Calculated properties

GaBa3Te4I [I4/mcm] (gap: HSE06, wavelength: 248, period: 100, width: 30, height: 150) was studied in r2SCAN with the gap of HSE06, with independent particles, where its 248 nm refractive index (RI) of the film equals 3.16 and its k_film(248 nm) equals 1.99.
Within r2SCAN, with independent particles, Ti4CN3 [I4/mmm] (gap: HSE06, wavelength: 248, period: 100, width: 30, height: 150) is found to have a 248 nm refractive index (RI) of the film of 2.71 and a k_film(248 nm) of 1.83.